Simulation summary

SnSi3Ge4 (No. 115) by PW91 -> unit cell volume 191.4 Å³, number of atoms in the cell 8
Mg2CdZnS4 (R3m) by MS0 -> unit cell volume (hexagonal axes) 542.3 Å³, number of formula units Z 3
Ce3Ga3Ge2O10S3 (No. 190) by vdW-DF2 -> volume of the conventional unit cell (42 atoms) 712.3 Å³
WMoSSe3 (No. 156) by rev-vdW-DF2 -> unit cell volume (6 atoms) 119.2 Å³
CsRbNi12In14 (R3m) by r2SCAN+rVV10 -> unit-cell volume (hexagonal axes) 1681 Å³, number of formula units Z 3, volume per atom 20.01 Å³
CsRb3OBr2 (No. 71) by MACE-MPA-0 (machine-learned potential) -> unit cell volume 553.2 Å³, number of atoms in the cell 14
Zr2Ag3 (No. 139) by PBEsol -> unit cell volume (Z = 2) 188.2 Å³
CaWF6 (Fm-3m) by PBEsol (remark: doubtful: two programs disagree under PBEsol) -> unit cell volume 593.6 Å³, number of formula units Z 4
Mg3Pd6Ag2Au (No. 12) by r2SCAN -> unit-cell volume (24 atoms) 379.7 Å³, volume per atom 15.82 Å³
CaHgGe (No. 194) by PET-OMat-S (machine-learned potential) -> unit-cell volume 147.8 Å³, number of atoms in the cell 6, volume per atom 24.63 Å³
RbZnP (No. 194) by SCAN -> unit cell volume (Z = 2) 155.2 Å³
MnAu4 (I4/m) by HISS -> unit-cell volume (10 atoms) 173.0 Å³
Ir7NiSn2Ge2 (No. 8) by SevenNet-l3i5 (machine-learned potential) -> cell volume V (Z = 2) 371.3 Å³
USc6C6 (No. 148) by r2SCAN -> volume of the unit cell (hexagonal axes, Z = 3) 540.1 Å³
MnNi7 (No. 225) by HSE03 -> volume of the unit cell (Z = 4) 362.0 Å³
HfTiSe4 (No. 31) by r2SCAN -> volume of the conventional unit cell 303.8 Å³, number of atoms in the cell 12